MnTaTe4 (#164) was studied in r²SCAN + spin-orbit coupling, where its orbital contribution to the Mn magnetic moment with spins oriented along the c axis equals 0.059 μB and its m_orb(Mn) for M ∥ a equals 0.057 μB.
Ta3MoCo2B4 (#25) (partner: sapphire(0001)) was studied in r2SCAN meta-GGA, where its interfacial work of adhesion to the α-alumina (0001) surface, computed with r2SCAN equals 3.00 J m-2 and its r2SCAN adhesion-to-cohesion ratio on (0001) sapphire equals 0.36.
Within r2SCAN meta-GGA, ZrTcBN (Cmcm) is found to have a compression modulus of 291 GPa.
AgMg2AlSe4 (I-42m) was studied in strained cells' levels (r²SCAN, without spin-orbit coupling), where its deformation potential constant E1 for electrons equals 3.8 eV.
V2IrPd (P4/mmm) was studied in r2SCAN meta-GGA, where its modulus of rigidity equals 110 GPa, its Young's modulus E equals 282 GPa, its negative ratio of transverse to axial strain equals 0.28, its density ρ equals 11.9 g/cm^3, its bulk modulus equals 213 GPa and its AU equals 0.81.
C14H10Br2N2 (P21/c) was studied in r²SCAN+rVV10 shifted to the HSE06 gap, where its calculated absorption onset energy minus bandgap equals 0.24 eV, its threshold energy for direct absorption of 10 per micrometer equals 3.34 eV, its direct absorption coefficient at 589 nm equals 0.00 per μm and its theoretical maximum power conversion efficiency of a 0.5 μm thick solar cell from direct absorption equals 2.6 %.
Within r²SCAN with HSE06 band edges, a H interstitial defect in CdGa4As4S (#160) is found to have a (+1/-1) level relative to the valence band maximum of 0.90 eV and a (+1/-1) level's depth below the conduction band minimum of 0.34 eV.
Within r²SCAN + spin-orbit coupling, C16H6N4O4 (P21) is found to have a magnitude of the valence-band spin splitting of 0.00 meV and an energy separation of the spin-split conduction bands of 0.00 meV.